First-principles data

When Cu2ZnHfS4 [I-42m] is calculated with r²SCAN, the mean on site force constant (Cu) is 61 N/m, the mean on site force constant (Zn) is 99 N/m, the mean on site force constant (Hf) is 271 N/m and the mean on site force constant (S) is 155 N/m.

We ran r2SCAN with HSE06 band edges on the TiN–AlP(001) interface (remark: this method failed a lab check: a barrier's change between two contacts on one III–V crystal; this method failed a lab check: a barrier's change between two nitrides or other such compounds on Si or Ge) and found that its electron barrier is 0.84 eV and its hole barrier is 1.42 eV.